Calculated properties

According to PBEsol, Si: the Si(001) surface with 2 Br and 2 Si added, structure 9d54e0 has an energy difference ΔE with respect to the starting configuration of 0.59 eV. According to r2SCAN meta-GGA, HfO2: polar orthorhombic HfO2 with 3 Si and 1 H added, and 3 Hf removed, in charge state −1, structure 4dce68 has an energy difference ΔE with respect to the starting configuration of -2.60 eV. According to r2SCAN meta-GGA, SiO2: α-quartz with 1 F, 2 Ge and 2 O added, and 2 Si removed, in charge state −1, structure f454bd has an energy difference ΔE with respect to the starting configuration of -3.21 eV. At the PBEsol level, SiC: 4H-SiC with 3 C removed, structure 090b35 shows an energy difference ΔE with respect to the starting configuration of -0.29 eV. According to PBEsol, TiN: the TiN(001) surface with 2 Cl and 1 H added, and 1 Ti removed, structure 2e0403 has an energy difference ΔE with respect to the starting configuration of 0.18 eV. At the PBEsol level, Ge: germanium with 1 B, 1 C and 1 H added, and 2 Ge removed, structure 8544f3 shows an energy difference ΔE with respect to the starting configuration of 0.12 eV. At the PBEsol level, Cu: the Cu(111) surface with 1 O and 1 Si added, structure 328ac6 shows an energy difference ΔE with respect to the starting configuration of -0.02 eV. At the PBEsol level, InP: InP with 2 C and 2 O added, and 1 In and 1 P removed, in charge state −2, structure 0179c5 shows an energy difference ΔE with respect to the starting configuration of -3.30 eV. At the PBEsol level, WS2: monolayer WS2 with 3 S removed, structure 021dd7 shows an energy difference ΔE with respect to the starting configuration of -0.33 eV. According to PBEsol, GaN: GaN with 1 C, 1 Mg and 1 H added, and 2 Ga removed, in charge state +1, structure 05b930 has an energy difference ΔE with respect to the starting configuration of -1.29 eV. At the PBEsol level, ZrO2: monoclinic ZrO2 with 1 C and 1 Y added, and 1 Zr removed, in charge state −1, structure 008243 shows an energy difference ΔE with respect to the starting configuration of 0.00 eV. According to r2SCAN meta-GGA, MgO: MgO with 2 B and 1 H added, and 3 Mg removed, in charge state −2, structure 7f6306 has an energy difference ΔE with respect to the starting configuration of -3.92 eV. At the PBEsol level, MoSe2: monolayer MoSe2 with 1 Mo, 1 Ti and 1 H added, structure 1c35a1 shows an energy difference ΔE with respect to the starting configuration of 1.17 eV. According to PBEsol, Ru: the Ru(0001) surface with 1 N, 1 O, 1 Ru and 1 H added, structure 911a2d has an energy difference ΔE with respect to the starting configuration of -1.56 eV. At the PBEsol level, C: diamond with 1 B and 1 S added, and 4 C removed, structure 82bb21 shows an energy difference ΔE with respect to the starting configuration of -0.67 eV. At the PBEsol level, Al2O3: α-Al2O3 with 1 C, 1 N and 1 H added, and 1 Al removed, in charge state −1, structure 196b3b shows an energy difference ΔE with respect to the starting configuration of -1.03 eV.